BaAg2Al3 in P6/mmm, No. 191 by r2SCAN meta-GGA -> minimum Ag–Al interatomic distance 2.78 Å, minimum Ba–Ag interatomic distance 3.34 Å
1T-hafnium ditelluride by r2SCAN+rVV10 -> minimum Hf–Te interatomic distance 2.88 Å
Sc5Sb2As2 in Cmce by r2SCAN meta-GGA -> minimum Sc–As interatomic distance 2.74 Å, minimum Sc–Sb interatomic distance 2.87 Å
K4LaNp3O12 in C2/m, No. 12 by r2SCAN+U -> minimum Np–O interatomic distance 1.95 Å, minimum La–O interatomic distance 2.36 Å, minimum K–O interatomic distance 2.88 Å
Sr2PdPtSn4 in Amm2 by r2SCAN meta-GGA -> minimum Pt–Sn interatomic distance 2.77 Å, minimum Pd–Sn interatomic distance 2.78 Å, minimum Sr–Pd interatomic distance 3.25 Å, minimum Sr–Pt interatomic distance 3.25 Å
YRuPO in P4/nmm, No. 129 by r2SCAN meta-GGA -> minimum Y–O interatomic distance 2.25 Å, minimum Ru–P interatomic distance 2.31 Å
RbMn(SO4)2 in C2/m, No. 12 by r2SCAN+U -> minimum S–O interatomic distance 1.45 Å, minimum Mn–O interatomic distance 1.95 Å, minimum Rb–O interatomic distance 3.01 Å
K7BaY2B15O30 in R32 by r2SCAN meta-GGA -> minimum B–O interatomic distance 1.33 Å, minimum Y–O interatomic distance 2.22 Å, minimum Ba–O interatomic distance 2.69 Å, minimum K–O interatomic distance 2.70 Å
SrPdPtGe2 in I-4m2, No. 119 by r2SCAN meta-GGA -> minimum Pd–Ge interatomic distance 2.52 Å, minimum Pt–Ge interatomic distance 2.52 Å, minimum Sr–Pd interatomic distance 3.39 Å
Sr6AsP2Cl3 in C2/m, No. 12 by r2SCAN+rVV10 -> minimum Sr–P interatomic distance 2.98 Å, minimum Sr–As interatomic distance 3.03 Å, minimum Sr–Cl interatomic distance 3.18 Å
YCu3(OH)6Cl3 in P-3m1 by r2SCAN+U -> minimum O–H interatomic distance 0.97 Å, minimum Cu–O interatomic distance 1.97 Å, minimum Y–O interatomic distance 2.36 Å, minimum H–Cl interatomic distance 2.37 Å
WCo2Pt in I-4m2, No. 119 by r2SCAN meta-GGA -> minimum Co–Pt interatomic distance 2.62 Å, minimum W–Co interatomic distance 2.62 Å
Fe4ZnN in C2/c by r2SCAN meta-GGA -> minimum Fe–N interatomic distance 1.91 Å, minimum Fe–Zn interatomic distance 2.56 Å
Ba2IrIn6 in P-3m1, No. 164 by r2SCAN meta-GGA -> minimum Ir–In interatomic distance 2.71 Å, minimum Ba–In interatomic distance 3.52 Å
MoSCl in F-43m by r2SCAN meta-GGA -> minimum Mo–S interatomic distance 2.33 Å, minimum Mo–Cl interatomic distance 2.65 Å
La6CoPdPt2 in R3 by r2SCAN meta-GGA -> minimum La–Co interatomic distance 2.82 Å, minimum Pd–Pt interatomic distance 2.89 Å, minimum La–Pt interatomic distance 2.93 Å
Li2In2SiS6 in Cc by r2SCAN meta-GGA -> minimum Si–S interatomic distance 2.11 Å, minimum In–S interatomic distance 2.47 Å, minimum Li–S interatomic distance 2.51 Å
Mg2PtGa6 in C2/m, No. 12 by r2SCAN meta-GGA -> minimum Pt–Ga interatomic distance 2.60 Å, minimum Mg–Ga interatomic distance 3.00 Å
CuIr2O6 in P4_2/mnm, No. 136 by r2SCAN+U -> minimum Ir–O interatomic distance 1.91 Å, minimum Cu–O interatomic distance 1.95 Å
RaThSb2 in R-3m, No. 166 by r2SCAN+rVV10 -> minimum Th–Sb interatomic distance 3.21 Å, minimum Ra–Sb interatomic distance 3.60 Å
YbIrSn in P-62m, No. 189 by r2SCAN meta-GGA -> minimum Ir–Sn interatomic distance 2.75 Å, minimum Yb–Ir interatomic distance 2.98 Å
RbCdRhF6 in Imma, No. 74 by r2SCAN meta-GGA -> minimum Rh–F interatomic distance 1.97 Å, minimum Cd–F interatomic distance 2.18 Å, minimum Rb–F interatomic distance 2.99 Å
Rb2LiUTe4 in P2/m by r2SCAN+rVV10 -> minimum U–Te interatomic distance 2.92 Å, minimum Li–Te interatomic distance 3.04 Å, minimum Rb–Te interatomic distance 3.58 Å
RaSrCl4 in P4/mmm, No. 123 by r2SCAN+rVV10 -> minimum Sr–Cl interatomic distance 3.06 Å, minimum Ra–Cl interatomic distance 3.20 Å